| Formula | Space group | Case | Theory | Remark | Energy of substitution [eV] |
|---|---|---|---|---|---|
| WTaSe$_{2}$Te$_{2}$ | P3m1, trigonal | As$_{Se}$ defect (site 2 of 4), site fraction 1/12 | hybrid DFT (HSE06) | doubtful: it includes the strain energy of another functional's geometry | 1.71 |